Computed values

We ran r2SCAN meta-GGA on Mg2Pt3O8 (R-3m) and found that its unit cell volume (hexagonal axes) is 457.9 Å³ and its number of formula units Z is 3.
We ran MACE-MPA-0 (machine-learned potential) on orthorhombic AlCo4GaSn2 (Pmmm) and found that its unit cell volume is 107.5 Å³, its number of formula units Z is 1 and its volume per atom is 13.44 Å³.